DFT results

Q: What does RPBE give for a (20-21)-oriented surface of Ga4 Pd6 Sr1 (P-6m2) (slab: large)?
A: The S adsorption energy (RPBE) is -1.22 eV.